Computed values

crystal & space group & case & theory & remark & result \\
\hline
MnPtRhZn & F$\bar{4}$3m & - & rSCAN & - & total magnetic moment per atom 1.1 μB/atom \\
β-N$_{2}$SZr$_{2}$ & - & - & r²SCAN & - & Fröhlich effective mass for holes 0.50 m_0; Frohlich mass (electron) 0.45 m_0 \\
HfMg$_{2}$Pd$_{3}$ & Cmmm & - & r²SCAN & - & average atomic basin volume of magnesium from Bader analysis 5.8 Å³; average atomic basin volume of hafnium from Bader analysis 13.4 Å³; average atomic basin volume of palladium from Bader analysis 25.2 Å³ \\
Cl$_{4}$H$_{2}$NaRb & I422 & - & PBEsol+D3(BJ) & without LO-TO splitting & top zone-centre optical mode 1251 1/cm \\
SeSn$_{3}$Te$_{2}$ & P3m1 & - & r2SCAN+rVV10 & - & total magnetic moment per atom 0.0 μB/atom \\
Mo3B & Cmcm & - & r²SCAN & - & formation energy from the elements -0.2 eV/atom \\
CdMgTe$_{2}$ & P$\bar{4}$m2 & hole-type charge carriers & r2SCAN with spin–orbit coupling & - & absolute Seebeck coefficient S(T = 600 K) at doping level N = 1e+18 cm⁻³ 609 uV/K; absolute Seebeck coefficient S(T = 600 K) at doping level N = 1e+19 cm⁻³ 412 uV/K; absolute Seebeck coefficient S(T = 600 K) at doping level N = 1e+20 cm⁻³ 222 uV/K; absolute Seebeck coefficient S(T = 600 K) at doping level N = 1e+21 cm⁻³ 83 uV/K \\
CrGa$_{2}$ & P6/mmm & - & GGA-PBEsol & - & elastic stiffness coefficient c$_{33}$ 199.8 GPa; elastic stiffness coefficient c$_{44}$ 23.97 GPa; largest local spin magnetic moment μ$_{spin}$ 2.738 μB; magnetocrystalline anisotropy energy (positive for an easy axis) 0.043 meV/atom; MAE density (easy axis if positive) 0.480 MJ/m³; local orbital moment on the most magnetic species -0.009 μB \\
La$_{2}$Pd$_{9}$Ti & P4/mmm & - & r²SCAN & - & ρ × λ (worst axis) 26.8 ×10⁻¹⁶ Ω m² \\
Al$_{6}$La$_{6}$O$_{35}$Sr$_{9}$Tc$_{4}$ & Immm & - & r²SCAN & - & largest site-resolved magnetic moment 1.41 μB; μ$_{0M}$ 0.00 T; lowest energy among non-FM spin configurations, referenced to FM -366 meV per magnetic atom \\
Rh5Ga2Sb & Pbam & - & r²SCAN & - & ⟨q$_{Bader}$⟩(Rh) -0.42 e; ⟨q$_{Bader}$⟩(Ga) 0.67 e; ⟨q$_{Bader}$⟩(Sb) 0.75 e \\
BaCo$_{2}$Ga$_{2}$ & Fddd & - & r²SCAN & - & Ba 5d partial density of states at the Fermi level per eV per Ba atom 0.13; Co 3d partial density of states at the Fermi level per eV per Co atom 0.28; Ga 4s partial density of states at the Fermi level per eV per Ga atom 0.008; Ga 4p partial density of states at the Fermi level per eV per Ga atom 0.11 \\
InIrMgPt & F$\bar{4}$3m & iridium-193 Mössbauer spectra & r²SCAN & - & δ(Ir) relative to metallic Ir -1.04 mm/s; electric quadrupole splitting at the iridium nucleus 0.00 mm/s \\
Al$_{2}$Mo$_{3}$O$_{12}$ (aluminum molybdate) & P2$_{1}$/c & - & r2SCAN0 & - & lattice constant a 15.379 Å; b lattice parameter 9.019 Å; unit cell dimension c 15.343 Å; lattice angle β 109.05 ° \\
PtTe(0001) & R$\bar{3}$m & - & r²SCAN & - & γ$_{surf}$ 0.1 J/m2 \\
CuScSnSe3 & Cmcm & - & r²SCAN & - & Se 4p electron count per atom (filled states) 4.7; barycentre of the filled part of the Se 4p band referenced to the valence band edge E$_{v}$ -3.10 eV \\
C14H12N2S4 & P-1 & at 2 GPa & DSH & - & theoretical electronic band gap 2.5 eV \\
HfAuIn & I4/mmm & - & GGA-PBEsol & - & formation energy from the elements -0.4 eV/atom \\
barite-type barium tetrafluoroberyllate(210) & - & terminated by F over F and BaBeF & r²SCAN & - & perpendicular relaxation of the outermost fluorine atoms away from the slab's central plane 0.03 Å \\
Au$_{6}$SnSr$_{2}$ & C2/m & - & GGA-PBEsol & - & mean atomic volume 22 Å³ per atom \\
Ga$_{3}$PTe$_{3}$ & Cm & - & r2SCAN with spin–orbit coupling & The undoped crystal's own electrons and holes change the coefficient by 10 μV/K or more up to 10¹⁹ per cm³ at 300 K, up to 10²⁰ at 600 K and up to 10²⁰ at 900 K, and the second set's often at heavier doping and lower temperature too. Those values, of which some even have their sign reversed, hang on the gap, and on giving electrons and holes the same relaxation time. r2SCAN usually makes a gap too narrow. HSE06 gives these bands a gap of 0.38 eV & intrinsic thermopower at 300 K with a scattering rate proportional to the density of states -103 uV/K; intrinsic thermopower at 600 K with a scattering rate proportional to the density of states -75 uV/K; intrinsic thermopower at 900 K with a scattering rate proportional to the density of states -72 uV/K \\
HoN$_{3}$O$_{9}$ & P2$_{1}$/c & - & r2SCAN+rVV10 & - & hole density-of-states effective mass 10 m_0; VB effective density of states at 300 K 8e+20 cm⁻³; energy spacing of the two uppermost valence bands 0.00 eV \\
VTe$_{2}$ (vanadium ditelluride) & R$\bar{3}$m & - & r2SCAN+rVV10 & - & largest local spin moment inside an integration sphere 1.24 μB; energy by which the best altermagnetic configuration is favored over the best non-altermagnetic one -2.0 meV per magnetic atom \\
S$_{3}$Sn$_{4}$Te & Pm$\bar{3}$m & - & r2SCAN+rVV10 & - & theoretical density 5.51 g/cm^3; energy above the convex hull of competing phases 149 meV/atom; atomization energy per atom 3.51 eV/atom; electronic density of states at the Fermi level N(E$_{F}$) 0.04 per eV per atom \\
CrMn$_{8}$ & I4/mmm & - & GGA-PBEsol & - & lowest optical-branch frequency at the BZ center (negative for an imaginary mode) -136.0 1/cm \\
BaMnS$_{6}$Si$_{2}$ & C2/c & - & r²SCAN & - & effective electron mass at 4° to the c direction 0.68 m_0; conduction-band effective mass along b 3.3 m_0; effective electron mass at 4° to the a* axis 8.4 m_0 \\
amorphous Sn0.6Al0.4O1.8 on GaN & - & - & r2SCAN with hybrid band edges & a learned potential made the glass & valence band lineup (GaN measured from Sn$_{0.6}$Al$_{0.4}$O$_{1.8}$) 1.387 eV \\
P$_{3}$V & Imm2 & - & r²SCAN & - & V 3d partial density of states at the Fermi level per eV per V atom 0.20; P 3p partial density of states at the Fermi level per eV per P atom 0.018 \\
PtAg3 & Pm-3m & - & HSE12s & - & density of states within about 0.2 eV of the Fermi energy 0.238 states/eV per atom; average v$_{F}$ 11.70 10⁵ m/s \\
C$_{6}$H$_{6}$KNaO$_{7}$ & P$\bar{1}$ & - & r2SCAN+rVV10 & - & average atomic basin volume of potassium from Bader analysis 19.6 Å³; average atomic basin volume of sodium from Bader analysis 8.3 Å³; average atomic basin volume of hydrogen from Bader analysis 4.9 Å³; average atomic basin volume of carbon from Bader analysis 5.9 Å³; average atomic basin volume of oxygen from Bader analysis 16.9 Å³ \\
KSn5Br11 & C2/m & - & r2SCAN+rVV10 & - & minimum Sn–Br interatomic distance 2.78 Å; minimum K–Br interatomic distance 3.51 Å \\
Ba$_{2}$BiInO$_{6}$ & Pn$\bar{3}$ & - & r²SCAN & - & theoretical density 7.60 g/cm^3 \\